La12Ga5Al (space group Immm, no. 71) by r2SCAN meta-GGA => site-averaged Al spin moment ms in atom-centred spheres 0.05 Bohr magnetons
LaY2Co2 (space group C2/c, no. 15) by r2SCAN meta-GGA => site-averaged Co spin moment ms in atom-centred spheres 1.13 Bohr magnetons